First-principles data

[DFT-r2SCAN] beta-FeP4 (C2/c), at 600 K: median free path (heat carriers) = 49 nm, median speed (heat carriers) = 4.6 km/s, median lifetime (heat carriers) = 10 ps
[DFT-r2SCAN] YS2 (C2/m), at 300 K: median free path (heat carriers) = 36 nm, median speed (heat carriers) = 2.8 km/s, median lifetime (heat carriers) = 11 ps